r2SCAN+rVV10 predicts that orthorhombic Ag<sub>2</sub>BiRb<sub>4</sub>Sb (No. 38) has a CBM effective mass of 0.30 mₑ.
r²SCAN gives tetragonal Ni<sub>3</sub>Rh (No. 139) a fractional change in magnetic moment per fractional change in volume of 0.79 and a B of 224 GPa.
r²SCAN predicts that monoclinic Ga<sub>3</sub>NiSc<sub>3</sub> (No. 12) has an ε<sub>2</sub> at 3 eV excluding the intraband (Drude) term of 10 and an ε<sub>2</sub> at 5 eV excluding the intraband (Drude) term of 10.
PET-OMAD-S+D3(BJ) (machine-learned potential) gives orthorhombic Al<sub>2</sub>Ga<sub>3</sub>InSb<sub>6</sub> (No. 21) a lowest optical phonon frequency at Γ (imaginary shown as negative) of 43.63 cm⁻¹, a Tr(κ<sub>L</sub>)/3 at 300 K of 11.26 W/(m·K) and an isotopically pure lattice thermal conductivity κ<sub>pure</sub> at 300 K, averaged over x, y and z of 11.34 W/(m·K).
r2SCAN+rVV10 predicts that rhombohedral C (No. 166) has a L* of 55, a CIELAB red-green coordinate a* of 1, a CIELAB b* of 1 and a metric chroma C*<sub>ab</sub> of 1.
r²SCAN predicts that rhombohedral Cu<sub>6</sub>Pd<sub>12</sub>Te (No. 148) has a calculated band gap including spin-orbit coupling of 0.00 eV.
r2SCAN+U gives Fe2P2O7 (P-1) a total magnetic moment per atom of 0.00 μB per atom.
PBEsol+DMFT gives Fe3Sn2 (R-3m) (+2% uniaxial strain along [0001]) a largest long-lived d-shell local moment in the paramagnetic state of 1.538 Bohr magnetons, a largest instantaneous d-shell magnetic moment of 2.193 Bohr magnetons and a ratio of the quasiparticle effective mass to the band mass of 3.803.
r²SCAN predicts that monoclinic Au<sub>4</sub>Ba<sub>4</sub>Sr (No. 12) has a bare conduction-electron plasma energy E<sub>p</sub> of 2.53 eV, a minimum unscreened plasma energy over polarizations of 2.41 eV, a lowest plasmon energy of 3.10 eV, a transparency bandwidth above the plasmon resonance of 0.48 eV, a localised surface plasmon Q factor (−ε<sub>1</sub>/ε<sub>2</sub>) for 633 nm light of 1.0 and a solar absorptance α<sub>s</sub> (opaque) of 37 %.
r²SCAN gives ZrPd3Zn2 (P4/mmm) a resistivity–mean free path product along the worst axis of 20.7 ×10⁻¹⁶ Ω m².
r²SCAN predicts that rhombohedral Co<sub>4</sub>Si<sub>3</sub>Zn (No. 146) has a density ρ of 7.29 g/cm3, an energy above the convex hull of competing phases of 31 meV atom⁻¹, a cohesive energy of the solid of 4.64 eV per atom and a DOS at E<sub>F</sub> of 0.21 per eV per atom.
PBEsol predicts that monoclinic C<sub>3</sub>Si<sub>4</sub>Sn<sub>5</sub> (No. 6) has a heat of formation of 0.49 eV per atom.
r2SCAN with HSE06 band edges gives a substitutional silicon impurity at the gallium site (Si<sub>Ga</sub>) in chalcopyrite AsGa<sub>2</sub>P (in the growth that favours it most) (remark: further charges may be stable) a defect formation enthalpy with the Fermi energy at midgap of 0.46 eV.
r²SCAN predicts that hexagonal Be<sub>2</sub>Gd<sub>2</sub>GeSi (No. 187) has a magnitude of the Ge quadrupole coupling constant of 10.0 MHz, a frequency of the uppermost Ge NQR line of 1.67 MHz, a main component V<sub>zz</sub> of the EFG tensor at Si of 0.31 ×10²¹ V/m² and an EFG asymmetry parameter η at the Si site of 0.00.
r2SCAN with HSE06 band edges predicts that a substitutional chlorine impurity at the sulfur site (Cl<sub>S</sub>) in tetragonal BeCd<sub>4</sub>S<sub>5</sub> (No. 82) (site 2c at 0 0.5 0.25, in the growth that favours it most) has a defect formation energy at the valence band maximum (q = +1) of -1.46 eV, a defect formation energy at the valence band maximum (q = 0) of 1.10 eV and a defect formation energy at the valence band maximum (q = -1) of 4.23 eV.
PBEsol+D3 gives rhombohedral Cl<sub>3</sub>Si (No. 148) an average volume per atom of 27.1 Å3/atom.